First-principles data

When Co2 Mn1 O6 (Cmce, No. 64) is calculated with r²SCAN+U+rVV10, the depth of the opposite-spin VBM below the overall VBM is 0.09 eV and the width of the fully spin-polarized energy window above the CBM is 0.22 eV.
We ran r²SCAN+U on CrV2O6 (C2) and found that its depth of the opposite-spin VBM below the overall VBM is 1.88 eV and its width of the fully spin-polarized energy window above the CBM is 0.40 eV.
When C<sub>12</sub>H<sub>8</sub>CuN<sub>4</sub>S<sub>2</sub> (C2/c, No. 15) is calculated with r²SCAN+rVV10, the depth of the opposite-spin VBM below the overall VBM is 0.02 eV and the width of the fully spin-polarized energy window above the CBM is 0.77 eV.
When Eu(OH)2Cl (P21/m) is calculated with r2SCAN meta-GGA, the depth of the opposite-spin VBM below the overall VBM is 0.18 eV and the width of the fully spin-polarized energy window above the CBM is 3.95 eV.
We ran r²SCAN+U+rVV10 on Cl8 Mo2 O1 (C2/m, No. 12) and found that its depth of the opposite-spin VBM below the overall VBM is 0.96 eV and its width of the fully spin-polarized energy window above the CBM is 0.88 eV.
We ran r²SCAN+rVV10 on Cl2 Cs2 Eu1 I2 (I4/mmm, No. 139) and found that its depth of the opposite-spin VBM below the overall VBM is 3.29 eV and its width of the fully spin-polarized energy window above the CBM is 0.34 eV.
When Cs2 I5 Li1 Pu1 (Cmc2<sub>1</sub>, No. 36) is calculated with r²SCAN+U, the depth of the opposite-spin VBM below the overall VBM is 3.02 eV and the width of the fully spin-polarized energy window above the CBM is 0.72 eV.
We ran r²SCAN+U on O8 P2 Ra1 U1 (C2/c, No. 15) and found that its depth of the opposite-spin VBM below the overall VBM is 1.62 eV and its width of the fully spin-polarized energy window above the CBM is 1.03 eV.